Simulation summary

As measured, MgF2 (sellaite, P42/mnm) has a formation enthalpy of -1102 kJ/mol (298 K). r²SCAN gives MgF2 (I4_1/amd) a formation energy per atom of -3.8 eV per atom.

r²SCAN predicts that MgSnN2 (Pna21) has an energy above the ground-state hull of 0.0 meV per atom, an E_coh of 4.14 eV per atom, a calculated density of 5.10 g/cm³ and a formation energy with SOC of -0.497 eV per atom.